Calculated properties

HSE06 predicts that cubic perovskite BaSiO3 has a conventional cell volume (5 atoms) of 53.78 Å³.
PET-OMat-S (machine-learned potential) gives L10 NiFe (P4/mmm) a conventional cell volume of 22.39 Å³, a number of formula units Z of 1 and a volume per atom of 11.19 Å³.
MACE-MPA-0 (machine-learned potential) gives tetragonal GdYSi4 (I-4m2) a conventional cell volume of 229.5 Å³, a number of formula units Z of 2 and a volume per atom of 19.13 Å³.
PBEsol gives rhombohedral Si6C (R3m) a conventional cell volume (hexagonal axes) of 719.8 Å³, a number of formula units Z of 6 and a volume per atom of 17.14 Å³.
LDA gives trigonal NaGe2 (P-3m1) a conventional cell volume (3 atoms) of 66.90 Å³ and a volume per atom of 22.30 Å³.
r2SCAN+U gives monoclinic Rb3Ag2UCl9 (C2/m) a conventional cell volume (Z = 2) of 915.0 Å³.
r2SCAN+rVV10 gives orthorhombic WTe2 (Pmn21) a conventional cell volume of 315.8 Å³, a number of formula units Z of 4 and a volume per atom of 26.32 Å³.
r2SCAN+rVV10 predicts that triclinic C24H38N4NiO4P2S4 (P-1) has a conventional cell volume (Z = 1) of 803.1 Å³.
r2SCAN predicts that orthorhombic SrAgAl2 (Cmcm) has a conventional cell volume (Z = 4) of 378.7 Å³.
r2SCAN+rVV10 predicts that Ga2CrTe4 (P-3m1) has a conventional cell volume of 206.3 Å³ and a number of atoms in the cell of 7.
r2SCAN gives rhombohedral Pt2AgAu (R-3m) a conventional cell volume (hexagonal axes) of 194.0 Å³ and a number of formula units Z of 3.
r2SCANh predicts that RaAlGeH (P3m1) has a conventional cell volume (Z = 1) of 91.36 Å³.